Calculated properties

orthorhombic Sc3RhInAl2Ge2 (#38) by r2SCAN meta-GGA → size of the Ge NMR quadrupolar coupling CQ 30.3 MHz, highest nuclear quadrupole resonance frequency of germanium 4.92 MHz
scheelite-type thorium orthogermanate by r2SCAN meta-GGA → size of the Ge NMR quadrupolar coupling CQ 24.1 MHz, highest nuclear quadrupole resonance frequency of germanium 4.02 MHz, principal component of the electric field gradient at the oxygen site 9.48 ×10²¹ V/m², quadrupole asymmetry parameter for oxygen 0.25, size of the O NMR quadrupolar coupling CQ 5.87 MHz, highest nuclear quadrupole resonance frequency of oxygen 1.74 MHz